Q: What does r2SCAN+rVV10 give for RbNp2Br7 (Cmmm)?
A: The effective density of valence states at 300 K is 1.4e+20 per cm³, the distance to the next valence band of its spin is 0.01 eV and the distance to the valence top of the other spin is 1.55 eV.

As measured, B2O3 (phase not stated) has a band gap of 9.0 eV.
Task: estimate the r2SCAN meta-GGA result for B2O3 (Cc).
Answer: calculated band gap 9.0 eV